Computed values

EuPd3B (Pm-3m, No. 221) / DFT-r2SCAN / B 2p orbital occupancy per atom: 2.5 / E_F-referenced center of mass of the occupied B 2p partial DOS: -4.18 eV
Hf5Ru4Au (P4/mmm, No. 123) / DFT-r2SCAN / Hf 5d orbital occupancy per atom: 2.9 / E_F-referenced center of mass of the occupied Hf 5d partial DOS: -3.00 eV / Ru 4d orbital occupancy per atom: 7.4 / E_F-referenced center of mass of the occupied Ru 4d partial DOS: -2.90 eV / Au 5d orbital occupancy per atom: 9.5 / E_F-referenced center of mass of the occupied Au 5d partial DOS: -5.43 eV
C18H15NO6 (P-1) / r2SCAN+rVV10 / N 2p orbital occupancy per atom: 1.8 / mean energy of the filled nitrogen 2p states measured from the valence band edge: -7.75 eV
BaCo2Ga9 (P6/mmm) / DFT-r2SCAN / Ga 4p orbital occupancy per atom: 2.2 / E_F-referenced center of mass of the occupied Ga 4p partial DOS: -3.90 eV
La2Rh4CuP3 (P-4m2, No. 115) / DFT-r2SCAN / La 5d orbital occupancy per atom: 2.2 / E_F-referenced center of mass of the occupied La 5d partial DOS: -3.07 eV / La 4f orbital occupancy per atom: 0.2 / E_F-referenced center of mass of the occupied La 4f partial DOS: -2.24 eV / Rh 4d orbital occupancy per atom: 8.3 / E_F-referenced center of mass of the occupied Rh 4d partial DOS: -3.12 eV
Y2Ni2Pt (Immm, No. 71) / DFT-r2SCAN / Y 4d orbital occupancy per atom: 2.1 / E_F-referenced center of mass of the occupied Y 4d partial DOS: -2.59 eV / Ni 3d orbital occupancy per atom: 8.9 / E_F-referenced center of mass of the occupied Ni 3d partial DOS: -1.88 eV / Pt 5d orbital occupancy per atom: 9.0 / E_F-referenced center of mass of the occupied Pt 5d partial DOS: -3.65 eV
Ni4CoFeS8 (F-43m, No. 216) / DFT-r2SCAN / Ni 3d orbital occupancy per atom: 8.5 / E_F-referenced center of mass of the occupied Ni 3d partial DOS: -2.58 eV / Co 3d orbital occupancy per atom: 7.5 / E_F-referenced center of mass of the occupied Co 3d partial DOS: -2.57 eV / Fe 3d orbital occupancy per atom: 6.4 / E_F-referenced center of mass of the occupied Fe 3d partial DOS: -3.27 eV
NaClO4 (Pnma, No. 62) / DFT-r2SCAN / Cl 3p orbital occupancy per atom: 1.4 / mean energy of the filled chlorine 3p states measured from the valence band edge: -7.24 eV / O 2p orbital occupancy per atom: 4.7 / mean energy of the filled oxygen 2p states measured from the valence band edge: -2.72 eV
SrPt3In3 (Pmmn) / DFT-r2SCAN / Pt 5d orbital occupancy per atom: 9.1 / E_F-referenced center of mass of the occupied Pt 5d partial DOS: -3.13 eV / In 5s orbital occupancy per atom: 1.2 / E_F-referenced center of mass of the occupied In 5s partial DOS: -5.93 eV / In 5p orbital occupancy per atom: 2.1 / E_F-referenced center of mass of the occupied In 5p partial DOS: -3.45 eV
CsYGeS3 (P2_1/m, No. 11) / r2SCAN+rVV10 / Cs 5p orbital occupancy per atom: 6.0 / mean energy of the filled cesium 5p states measured from the valence band edge: -8.51 eV / Y 4d orbital occupancy per atom: 1.8 / Ge 4s orbital occupancy per atom: 1.6 / mean energy of the filled germanium 4s states measured from the valence band edge: -7.16 eV / Ge 4p orbital occupancy per atom: 2.1
Sc3Mg2Ru (Cmmm, No. 65) / DFT-r2SCAN / Sc 3d orbital occupancy per atom: 2.0 / E_F-referenced center of mass of the occupied Sc 3d partial DOS: -1.46 eV / Ru 4d orbital occupancy per atom: 7.6 / E_F-referenced center of mass of the occupied Ru 4d partial DOS: -2.16 eV
Ta3Nb2Al (Cmmm, No. 65) / DFT-r2SCAN / Ta 5d orbital occupancy per atom: 3.9 / E_F-referenced center of mass of the occupied Ta 5d partial DOS: -1.88 eV / Nb 4d orbital occupancy per atom: 4.4 / E_F-referenced center of mass of the occupied Nb 4d partial DOS: -1.78 eV / Al 3p orbital occupancy per atom: 2.4 / E_F-referenced center of mass of the occupied Al 3p partial DOS: -2.80 eV
Gd6CoCl10 (P-1) / r2SCAN+rVV10 / Cl 3p orbital occupancy per atom: 5.4 / mean energy of the filled chlorine 3p states measured from the valence band edge: -5.84 eV
HfNb4Ir5 (P4/mmm, No. 123) / DFT-r2SCAN / Hf 5d orbital occupancy per atom: 3.0 / E_F-referenced center of mass of the occupied Hf 5d partial DOS: -3.26 eV / Nb 4d orbital occupancy per atom: 4.2 / E_F-referenced center of mass of the occupied Nb 4d partial DOS: -2.75 eV / Ir 5d orbital occupancy per atom: 7.9 / E_F-referenced center of mass of the occupied Ir 5d partial DOS: -3.27 eV
Ti2Mn4Ga3C3 (C2/c, No. 15) / DFT-r2SCAN / Ga 4p orbital occupancy per atom: 2.4 / E_F-referenced center of mass of the occupied Ga 4p partial DOS: -3.63 eV / C 2p orbital occupancy per atom: 3.4 / E_F-referenced center of mass of the occupied C 2p partial DOS: -4.51 eV
La2Ni4GeSi3 (P-4m2, No. 115) / DFT-r2SCAN / La 5d orbital occupancy per atom: 2.4 / E_F-referenced center of mass of the occupied La 5d partial DOS: -2.89 eV / La 4f orbital occupancy per atom: 0.2 / E_F-referenced center of mass of the occupied La 4f partial DOS: -1.97 eV / Ni 3d orbital occupancy per atom: 8.8 / E_F-referenced center of mass of the occupied Ni 3d partial DOS: -2.14 eV